Calculated properties

| compound | space group | case | method | computed band gap Eg [eV] | lab value |
|---|---|---|---|---|---|
| cubic YPt2 | Fd-3m | on the lattice of LaPt2 | PBEsol | 0.00 | unstrained YPt2 (C15, Fd-3m): band gap = 0 eV (a metal, no gap) |
| Cs2Au3P2H | R-3m | - | HSE06 | 1.88 | - |
| LaZn2Sn2 | I4/mmm | - | r²SCAN | 0.00 | - |
| rhombohedral UTeO6 | R-3 | - | HSE06+D3 | 3.23 | - |